Within r²SCAN, Ba₂Zn₂Ga (#12) is found to have a bulk modulus under hydrostatic loading of 25.0 GPa. BiPdO₃ (#11) was studied in r²SCAN, where its bulk modulus under hydrostatic loading equals 130 GPa. FePSe (#14) was studied in r²SCAN, where its bulk modulus under hydrostatic loading equals 148 GPa. Within r²SCAN, AgBi2InS5 (Cmc21) is found to have a bulk modulus under hydrostatic loading of 37.5 GPa. La₂₁Mn₈C₁₂Sb₇ (#225) was studied in r²SCAN, where its bulk modulus under hydrostatic loading equals 57.7 GPa. Within r²SCAN, Ca₁₀(PO₄)₆Se (#147) is found to have a bulk modulus under hydrostatic loading of 87.5 GPa. Within r²SCAN, Zr₅Al₃S (#193) is found to have a bulk modulus under hydrostatic loading of 116 GPa. Within r²SCAN, NbV₃W (#12) is found to have a bulk modulus under hydrostatic loading of 165 GPa. Sr₄InSi (#15) was studied in r²SCAN, where its bulk modulus under hydrostatic loading equals 19.2 GPa. Cu₈SiS₆ (#31) was studied in r²SCAN, where its bulk modulus under hydrostatic loading equals 80.1 GPa. Within r²SCAN, La₂AuGa (#38) is found to have a bulk modulus under hydrostatic loading of 56.7 GPa. Sc₅Ga₃ (#12) was studied in r²SCAN, where its bulk modulus under hydrostatic loading equals 74.8 GPa. Sc₁₂Ni₆Au (#204) was studied in r²SCAN, where its bulk modulus under hydrostatic loading equals 84.0 GPa. Within r²SCAN, Y(SeO₃)F (#2) is found to have a bulk modulus under hydrostatic loading of 24.4 GPa. Within r²SCAN, Mg₂Nb₂O₇ (#2) is found to have a bulk modulus under hydrostatic loading of 81.6 GPa. Within r²SCAN+rVV10, Mg₂Ga₂S₅ (#164) is found to have a bulk modulus under hydrostatic loading of 43.2 GPa. Sc₄IrPd₃ (#123) was studied in r²SCAN, where its bulk modulus under hydrostatic loading equals 131 GPa. ScNbO4 (C2/c) was studied in r²SCAN, where its bulk modulus under hydrostatic loading equals 157 GPa. Within r²SCAN, Ta₆Cr₅Al (#71) is found to have a bulk modulus under hydrostatic loading of 206 GPa. Within r²SCAN, AuInS (P21/c) is found to have a bulk modulus under hydrostatic loading of 37.3 GPa.